Simulation summary

Calculations on Cr19S30 (P-1) with r2SCAN yield a cell volume V of 867.3 Å³ and a number of formula units Z of 1.
Calculations on Au5Ni3 (P4mm, no. 99) with PET-OMat-S (machine-learned potential) yield a conventional cell volume of 121.6 Å³ and a number of atoms in the cell of 8.
With r2SCAN, we obtain for VAlFe2 (Cmmm, no. 65) a volume of the unit cell (8 atoms) of 91.25 Å³.
With r2SCAN, we obtain for Al2PtMg (Cmcm, no. 63) a unit cell volume (Z = 4) of 274.7 Å³.
With r²SCANh, we obtain for Ba4Ge3O10 (Cmce, no. 64) a volume of the unit cell (Z = 4) of 961.5 Å³.
Calculations on SiI4 (Pa-3) with B3LYP (remark: it relaxed far from the starting structure) yield a conventional cell volume of 8002 Å³ and a number of atoms in the cell of 40.
Calculations on Y3Si2 (P4/mbm) with r²SCAN+rVV10 yield a unit cell volume (10 atoms) of 236.6 Å³.
Calculations on inverse perovskite InTi3N with PBEsol yield a unit cell volume (Z = 1) of 71.41 Å³.
Calculations on TaW3 (P4/nmm) with vdW-DF3-opt1 yield a unit-cell volume of 129.4 Å³ and a number of formula units Z of 2.
Calculations on ULiN2 (I41/amd, no. 141) with r2SCAN yield a cell volume (Z = 4) of 213.9 Å³.
Calculations on thallium gallium diselenide (TlGaSe2) (I4/mcm, no. 140) with PET-OMAD-S (machine-learned potential) yield a conventional cell volume (16 atoms) of 405.0 Å³ and a volume per atom of 25.31 Å³.
Calculations on ZnHgSe2 (R3m, no. 160) with PBE yield a unit cell volume (hexagonal axes) of 323.6 Å³, a number of atoms in the cell of 12 and a volume per atom of 26.97 Å³.
With r2SCAN, we obtain for ZrAl5C6 (C2/m) a volume of the unit cell (Z = 2) of 247.1 Å³.
Calculations on HgSb2 (P-3m1, no. 164) with r²SCAN+rVV10 yield a cell volume of 85.65 Å³, a number of formula units Z of 1 and a volume per atom of 28.55 Å³.
Calculations on Nb2Ta2AsP3 (Cm, no. 8) with HSE03 yield a unit cell volume of 256.6 Å³ and a number of formula units Z of 2.
With HSE06, we obtain for anti-CdI2-type dititanium oxide a volume of the conventional unit cell (Z = 1) of 35.73 Å³.
With r2SCAN, we obtain for Sr2SF2 (I4/mmm, no. 139) a unit cell volume (10 atoms) of 194.6 Å³ and a volume per atom of 19.46 Å³.
Calculations on PdTi3O (Pm-3m, no. 221) with r2SCAN yield a conventional cell volume (Z = 1) of 68.05 Å³.
With r2SCAN, we obtain for NiCo2B (Pnma, no. 62) a cell volume of 148.2 Å³ and a number of atoms in the cell of 16.
Calculations on InGa3O6 (R3, no. 146) with MACE-MPA-0 (machine-learned potential) yield a cell volume V (hexagonal axes) of 322.0 Å³ and a number of formula units Z of 3.
Calculations on PaN2 (Fddd, no. 70) with PBEsol yield a conventional cell volume (Z = 16) of 630.2 Å³.
With PBEsol, we obtain for AgCu5 (P-3m1) a unit cell volume (Z = 1) of 74.76 Å³.
Calculations on HgCu2Sr2O2Se2 (I4/mmm, no. 139) with HISS yield a conventional cell volume (Z = 2) of 337.8 Å³ and a volume per atom of 18.77 Å³.
Calculations on FePS3 (C2/m) with rVV10 yield a conventional cell volume of 392.8 Å³ and a number of atoms in the cell of 20.